DFT results

Compound, Symmetry, System, Functional, Maximum persistent local magnetic moment along one axis in the paramagnetic state (DMFT) [Bohr magnetons], Largest single-axis instantaneous local moment from dynamical mean-field theory [Bohr magnetons]
tetragonal Nb₂Fe, #139, "double counting: fixed, bands: r2scan, kelvin: 600", "r2SCAN+DMFT at 600 K with a fixed double counting, paramagnetic", 0.70, 1.86